First-principles data

1. Al0.5La0.5O1.29N0.14 in contact with GaN: dielectric-dependent PBE0 (remark: a learned potential made the glass) theoretical insulator band gap 5.157 eV
2. Be0.9Lu0.1O0.64N0.27 in contact with GaN: dielectric-dependent PBE0 (remark: a learned potential made the glass) theoretical insulator band gap 5.736 eV